DFT results

r2SCAN+D4 predicts that Ba2OBrI (space group C2/m) (lattice fixed to that of Sr2OBrI) has a lowest optical phonon at the zone centre (negative if imaginary) of 20.16 cm⁻¹, a mean electronic relative permittivity of 3.486 and a long-wavelength refractive index (mean over directions) of 1.867.
DFT (r2SCAN) gives InGaB2Sb4 (space group Amm2) a lowest optical phonon at the zone centre (negative if imaginary) of 24.52 cm⁻¹.
DFT (PBEsol) predicts that CuPS3 (space group P4_2/mnm) (under 6 GPa) has a lowest optical phonon at the zone centre (negative if imaginary) of 42.48 cm⁻¹.
PET-OMat-S (machine-learned potential) predicts that Rb2LiMoF6 (space group Fm-3m) has a lowest optical phonon at the zone centre (negative if imaginary) of 88.35 cm⁻¹.
DFT (LDA) predicts that 1T-VS2 (sheared by +3.38% between the [11-20] and [0001] axes) has a lowest optical phonon at the zone centre (negative if imaginary) of 265.9 cm⁻¹.
DFT (r2SCAN) predicts that NaKInGaF6 (space group F-43m) (sheared by +3% between the [001] and [110] axes) has a lowest optical phonon at the zone centre (negative if imaginary) of 34.91 cm⁻¹.
MACE-MPA-0+D3(BJ) (machine-learned potential) predicts that MgSiPSb (space group I2_12_12_1) (lattice fixed to that of MgSiPAs) has a lowest optical phonon at the zone centre (negative if imaginary) of 42.76 cm⁻¹.
DFT (PBEsol) gives Ga3Al2As3P2 (space group Cm) (sheared by +2.25% between the [001] and [010] axes) a lowest optical phonon at the zone centre (negative if imaginary) of 68.47 cm⁻¹.
DFT (PBEsol) gives FePt2Ni (space group P4/mmm) (uniaxial strain ∥ [001]: -2.25%) a lowest optical phonon at the zone centre (negative if imaginary) of 110.6 cm⁻¹.
WC predicts that RbBrF6 (space group R-3m) has a lowest optical phonon at the zone centre (negative if imaginary) of -72.00 cm⁻¹.
PET-MAD-S 1.6 (machine-learned potential) predicts that Sr2PdGa3 (space group P-6m2) has a lowest optical phonon at the zone centre (negative if imaginary) of 60.77 cm⁻¹.
DFT (PBEsol) predicts that GaAl2BP4 (space group R3m) (+1.2% biaxial strain in the (0001) plane) has a lowest optical phonon at the zone centre (negative if imaginary) of 74.38 cm⁻¹.